First-principles data

r2SCAN meta-GGA gives Mn<sub>5</sub>As<sub>4</sub> in #87 a single-crystal elastic constant C16 of 8.7 GPa.
r2SCAN+rVV10 and r2SCAN predicts that HfP<sub>2</sub>S<sub>6</sub> in #146 has a single-crystal elastic constant C11 of 70.3 GPa, a single-crystal elastic constant C12 of 20.4 GPa, a single-crystal elastic constant C13 of 1.9 GPa, a single-crystal elastic constant C33 of 28.9 GPa, a single-crystal elastic constant C44 of 7.6 GPa and a single-crystal elastic constant C14 of -0.5 GPa.
r2SCAN+rVV10 predicts that C<sub>13</sub>H<sub>16</sub>F<sub>3</sub>NO in #2 has a single-crystal elastic constant C44 of 5.6 GPa, a single-crystal elastic constant C55 of 4.1 GPa, a single-crystal elastic constant C66 of 3.0 GPa, a single-crystal elastic constant C14 of -0.9 GPa, a single-crystal elastic constant C15 of -0.5 GPa and a single-crystal elastic constant C16 of -0.4 GPa.
r2SCAN+rVV10 predicts that La<sub>6</sub>As<sub>2</sub>PSe<sub>3</sub> in #12 has a single-crystal elastic constant C46 of -10.9 GPa.
r2SCAN meta-GGA gives LiBeN<sub>2</sub>H<sub>5</sub>F<sub>4</sub> (lithium hydrazinium fluoroberyllate) in #33 a single-crystal elastic constant C11 of 67.4 GPa, a single-crystal elastic constant C12 of 23.2 GPa, a single-crystal elastic constant C13 of 28.1 GPa, a single-crystal elastic constant C22 of 45.8 GPa, a single-crystal elastic constant C23 of 29.7 GPa and a single-crystal elastic constant C33 of 66.9 GPa.
r2SCAN meta-GGA predicts that La2Ir4GeAs3 in P-4m2 has a single-crystal elastic constant C11 of 227 GPa, a single-crystal elastic constant C12 of 125 GPa, a single-crystal elastic constant C13 of 130 GPa, a single-crystal elastic constant C33 of 253 GPa, a single-crystal elastic constant C44 of 75.5 GPa and a single-crystal elastic constant C66 of 60.3 GPa.
r2SCAN+rVV10 gives Ba<sub>5</sub>P<sub>2</sub>OS in #36 a single-crystal elastic constant C44 of 13.4 GPa, a single-crystal elastic constant C55 of 31.6 GPa and a single-crystal elastic constant C66 of 23.9 GPa.
r2SCAN meta-GGA gives Na<sub>2</sub>CuSi<sub>4</sub>O<sub>10</sub> in #2 a single-crystal elastic constant C45 of -5.3 GPa, a single-crystal elastic constant C46 of 0.6 GPa and a single-crystal elastic constant C56 of 0.6 GPa.
r2SCAN+rVV10 gives C<sub>22</sub>H<sub>34</sub>N<sub>2</sub>Ni<sub>2</sub>O<sub>20</sub> in #2 a single-crystal elastic constant C11 of 26.7 GPa, a single-crystal elastic constant C12 of 26.0 GPa, a single-crystal elastic constant C13 of 17.2 GPa, a single-crystal elastic constant C22 of 102 GPa, a single-crystal elastic constant C23 of 33.5 GPa and a single-crystal elastic constant C33 of 69.0 GPa.
r2SCAN+U+rVV10 gives BaMnSn<sub>2</sub>F<sub>8</sub> in #2 a single-crystal elastic constant C44 of 10.2 GPa, a single-crystal elastic constant C55 of 11.0 GPa, a single-crystal elastic constant C66 of 23.4 GPa, a single-crystal elastic constant C14 of -3.6 GPa, a single-crystal elastic constant C15 of 10.9 GPa and a single-crystal elastic constant C16 of -0.2 GPa.
r2SCAN meta-GGA gives MgRhZn in #74 a single-crystal elastic constant C11 of 184 GPa, a single-crystal elastic constant C12 of 62.2 GPa, a single-crystal elastic constant C13 of 92.3 GPa, a single-crystal elastic constant C22 of 215 GPa, a single-crystal elastic constant C23 of 102 GPa and a single-crystal elastic constant C33 of 186 GPa.
r2SCAN meta-GGA gives CsCaVO<sub>4</sub> in #11 (remark: elastically unstable) a single-crystal elastic constant C44 of 8.1 GPa, a single-crystal elastic constant C55 of 12.2 GPa, a single-crystal elastic constant C66 of -2.9 GPa, a single-crystal elastic constant C15 of -10.9 GPa, a single-crystal elastic constant C25 of -1.2 GPa and a single-crystal elastic constant C35 of -2.8 GPa.
r2SCAN+rVV10 gives ZnGa<sub>2</sub>Te<sub>2</sub>Se<sub>2</sub> in #1 a single-crystal elastic constant C44 of 36.0 GPa, a single-crystal elastic constant C55 of 35.5 GPa, a single-crystal elastic constant C66 of 33.7 GPa, a single-crystal elastic constant C14 of 0.3 GPa, a single-crystal elastic constant C15 of -1.0 GPa and a single-crystal elastic constant C16 of -0.4 GPa.
r2SCAN meta-GGA gives Hf5Zr in P-62m a single-crystal elastic constant C11 of 185 GPa, a single-crystal elastic constant C12 of 71.1 GPa, a single-crystal elastic constant C13 of 65.4 GPa, a single-crystal elastic constant C33 of 197 GPa and a single-crystal elastic constant C44 of 56.1 GPa.
r2SCAN meta-GGA gives Y2ScGa2 in C2/m a single-crystal elastic constant C11 of 91.9 GPa, a single-crystal elastic constant C12 of 57.8 GPa, a single-crystal elastic constant C13 of 33.8 GPa, a single-crystal elastic constant C22 of 97.6 GPa, a single-crystal elastic constant C23 of 54.6 GPa and a single-crystal elastic constant C33 of 114 GPa.
r2SCAN meta-GGA gives Mg<sub>6</sub>PdZn<sub>5</sub> in #10 a single-crystal elastic constant C11 of 92.1 GPa, a single-crystal elastic constant C12 of 73.0 GPa, a single-crystal elastic constant C13 of 20.6 GPa, a single-crystal elastic constant C22 of 70.2 GPa, a single-crystal elastic constant C23 of 53.7 GPa and a single-crystal elastic constant C33 of 121 GPa.